DFT results

compound, space group, system, method, average volume per atom [Å3/atom]
BaSrMg, No. 216, -, DFT (r2SCAN), 53.0
Na2CdPuSe4, P2/m, -, r²SCAN+rVV10, 24.7
MgCa2F6, No. 162, +3% uniaxial strain along [0001], DFT (LDA), 12.8
LiTeF5, No. 9, -, DFT (r2SCAN), 14.9